Calculations on CoPd3 (space group Cmmm) with r2SCAN yield a unit cell volume of 113.5 Å³ and a number of formula units Z of 2.